First-principles data

r²SCAN with HSE06 band edges run on sinoite (Si2ON2), substitutional Sc on the Si site (Sc_Si) (remark: further charges may be stable) finished: (-1/0) thermodynamic transition level above the valence band edge = 1.39 eV, (-1/0) thermodynamic transition level below the conduction band edge = 5.21 eV
hybrid DFT (HSE06) run on YWN3 (C2/c), antisite W on the Y sublattice (W_Y), on the 4e position, fractional coordinates 0, 0.09, 0.25 finished: (+2/+3) thermodynamic transition level above the valence band edge = 1.43 eV, (+2/+3) thermodynamic transition level below the conduction band edge = 1.94 eV, (+1/+2) thermodynamic transition level above the valence band edge = 1.83 eV, (+1/+2) thermodynamic transition level below the conduction band edge = 1.54 eV, (0/+1) thermodynamic transition level above the valence band edge = 2.42 eV, (0/+1) thermodynamic transition level below the conduction band edge = 0.95 eV
PBE0 run on wurtzite BeO (P63mc), substitutional Li on the Be site (Li_Be) finished: (0/+1) thermodynamic transition level above the valence band edge = 0.47 eV, (-1/0) thermodynamic transition level above the valence band edge = 1.26 eV
r²SCAN+rVV10 with HSE06 band edges run on Ag2Ga2Te3Se (C2), antisite Ga on the Ag sublattice (Ga_Ag) (remark: further charges may be stable) finished: (+1/+2) thermodynamic transition level above the valence band edge = 0.70 eV, (+1/+2) thermodynamic transition level below the conduction band edge = 0.56 eV, (0/+1) thermodynamic transition level above the valence band edge = 0.74 eV, (0/+1) thermodynamic transition level below the conduction band edge = 0.52 eV
hybrid DFT (HSE06) run on CaAgP (P-62m), Li on Ca's site finished: (-1/0) thermodynamic transition level above the valence band edge = 0.02 eV, (-1/0) thermodynamic transition level below the conduction band edge = 0.13 eV
hybrid DFT (HSE06) run on Sr3In2P4 (Pnnm), substitutional vanadium on the In site finished: (0/+1) thermodynamic transition level above the valence band edge = 0.28 eV, (0/+1) thermodynamic transition level below the conduction band edge = 1.05 eV, (-1/0) thermodynamic transition level above the valence band edge = 1.17 eV, (-1/0) thermodynamic transition level below the conduction band edge = 0.16 eV
DD-RSH-CAM run on HgCd3Te4 (P-4m2), Te vacancy, site 2g at 0 0.5 0.13 finished: (0/+2) thermodynamic transition level above the valence band edge = 0.69 eV, (0/+2) thermodynamic transition level below the conduction band edge = 0.75 eV
DD-RSH-CAM run on GaAl3Sb4 (P-43m), Mg on Ga's site finished: (-1/0) thermodynamic transition level above the valence band edge = 0.04 eV, (-1/0) thermodynamic transition level below the conduction band edge = 1.19 eV